crystal; space group; case; theory; remark; result
hexagonal Ta5N6 (0001)/rhombohedral CaPtF6 (01-12); -; -; r²SCAN+rVV10; this method failed a lab check: work of separation; W_sep 4.47 J m⁻²
cubic Cs2GeF6 (111)/rhombohedral Sb2Te3 (0001); -; -; r²SCAN+rVV10; -; "W_sep 0.17 J m⁻²; shortest interatomic distance across the interface 3.50 Å; interface dipole potential step ΔV -0.24 eV"
glassy O-La-Hf (18.2 at.% La and 18.2 at.% Hf, balance O); -; molybdenum atom occupying a hafnium site, mean value for the sites sampled; HSE06; "this method missed its lab check; a learned potential made the glass"; "vertical trap level above the valence band edge for q = 0 → +1 1.89 eV; vertical trap depth below the conduction band edge for q = 0 → +1 3.44 eV; vertical trap level above the valence band edge for q = 0 → -1 4.86 eV; vertical trap depth below the conduction band edge for q = 0 → -1 0.48 eV; vertical trap level above the valence band edge for q = -1 → 0 2.47 eV; vertical trap depth below the conduction band edge for q = -1 → 0 2.86 eV"
Ba2Fe2LiN3; C2/c; for T = 600 K; r²SCAN; -; "lattice contribution to the thermal conductivity parallel to a 1.9 W/mK; lattice thermal conductivity along the b axis 1.6 W/mK; κ_lat (c axis) 1.6 W/mK"